trigonal Cr2CoGa (No. 164)
functional: r2SCAN
magnetic moment: 0.37 μB/formula unit

TiBO3 (C2/c)
functional: r2SCAN+U
total spin moment: 1.0 μB/formula unit

Bi2CoAlO6 (Pmm2)
functional: HSE06
remark: not the ground state
magnetic moment: 4.0 μB per formula unit

ε-Ag3Sn
functional: r2SCAN
net magnetic moment: 0.00 μB/formula unit

rhombohedral Er2Re4Mn3B6 (No. 166)
functional: r2SCAN
remark: 4f moments left out
total spin moment: 0.00 μB per formula unit

PdAu2 (Immm)
functional: r2SCAN
net moment: 0.00 μB/formula unit

monoclinic Ag2H3C6O4SCl (No. 14)
functional: r2SCAN+rVV10
net moment: 0.00 μB/formula unit

Mn3Pb (Cmcm)
functional: r2SCAN
magnetic moment: 4.13 μB/formula unit

orthorhombic Cs2AgVSe2S2 (No. 43)
functional: r2SCAN
magnetic moment per formula unit: 0.00 μB

orthorhombic MgMnO2(OH)2 (No. 43)
functional: r2SCAN
total magnetic moment: 0.00 μB/formula unit

Ba3V2O8 (R-3m)
functional: r2SCAN
net magnetic moment: 0.00 μB/formula unit

orthorhombic Co3Pb (No. 63)
functional: HSE06
remark: another spin order may be lower
magnetic moment: 5.23 μB/formula unit

Heusler GdPd2In
functional: PBEsol+SOC
remark: other calculations of this phase find no net moment
total spin moment: 7.11 μB per formula unit

rhombohedral Mg2Fe3Ga (No. 166)
functional: r2SCAN
remark: another spin order may be lower
net magnetic moment: 7.26 μB/formula unit

orthorhombic LiV2O5 (No. 31)
functional: r2SCAN+U
total spin moment: 0.00 μB/formula unit

orthorhombic Ta5Co (No. 65)
functional: PBEsol
remark: other calculations of this phase find no net moment
magnetic moment per formula unit: 0.54 μB

CsTlCa2F6 (Fm-3m)
functional: HSE06
total magnetic moment per formula unit: 0.00 μB

orthorhombic La2Mn4RhB4 (No. 69)
functional: LDA
remark: another spin order may be lower
total spin moment per formula unit: 5.05 μB

orthorhombic Er2Ni2Sn (No. 71)
functional: HSE06
remark: not the ground state
total spin moment: 6.37 μB per formula unit

hexagonal SrBe4ZrO7 (No. 186)
functional: r2SCAN
total magnetic moment: 0.00 μB per formula unit

cubic NaMgSb (No. 216)
functional: r2SCAN
magnetic moment per formula unit: 0.00 μB

Ba3Ga3Ge2NbO14 (P321)
functional: r2SCAN
magnetic moment: 0.00 μB per formula unit

orthorhombic C2I (No. 51)
functional: r2SCAN+rVV10
net moment m per formula unit: 0.00 μB

hexagonal Ru7Co3 (No. 187)
functional: r2SCAN
remark: doubtful; another spin order may be lower
magnetic moment: 5.14 μB/formula unit